Calculated properties

KLuPo2 (space group P63/mmc)
functional: vdW-DF-C09
enthalpy of formation: -1.11 eV per atom

hexagonal HfZr (space group P6̄m2)
functional: r2SCAN
enthalpy of formation: 0.01 eV per atom

hexagonal Ga₄Se₃S (space group P6₃mc)
functional: r2SCAN+rVV10
enthalpy of formation: -0.69 eV per atom

CsTlAg2Br4 (space group I222)
functional: LDA
remark: doubtful: it includes the strain energy of another functional's geometry
enthalpy of formation: -0.94 eV per atom